r2SCAN+rVV10 gives AgSSrTe₂Y (Cmcm, orthorhombic) (evaluated at temperature T = 600 K) a lattice thermal conductivity along the a axis within a single 100 nm grain of 0.95 W m-1 K-1, a lattice thermal conductivity κ_L of an individual 100 nm crystallite along the b axis of 0.59 W m-1 K-1 and a lattice thermal conductivity κ_L of an individual 100 nm crystallite along the c axis of 0.69 W m-1 K-1.

r2SCAN gives I₆O₁₈TiTl₂ (R-3, rhombohedral) (evaluated at temperature T = 300 K) a lattice thermal conductivity along the a axis within a single 100 nm grain of 0.88 W m-1 K-1, a lattice thermal conductivity κ_L of an individual 100 nm crystallite along the b axis of 0.88 W m-1 K-1 and a lattice thermal conductivity κ_L of an individual 100 nm crystallite along the c axis of 0.84 W m-1 K-1.